Computed values

Compound	Space group	Method	Average partial charge on gold by Bader partitioning [e]	Average partial charge on indium by Bader partitioning [e]	Average partial charge on aluminum by Bader partitioning [e]	Average partial charge on tellurium by Bader partitioning [e]
Au2InAlTe4	I-4	r²SCAN+rVV10	-0.24	0.81	1.95	-0.57